DFT results

When Zr₂EuCaO₆ in Pmc2₁, #26 is calculated with r²SCAN, the cell volume per atom is 13.3 Å³/atom.

When MnPd2F6 in P42/mnm is calculated with r²SCAN+U, the cell volume per atom is 13.7 Å³/atom.

We ran GGA-PBE on Ta₄Cu₃S₈ in R3m, #160 and found that its cell volume per atom is 17.4 Å³/atom.

We ran r²SCAN+rVV10 on AlGaZnTe₄ in I4̄, #82 and found that its cell volume per atom is 30.3 Å³/atom.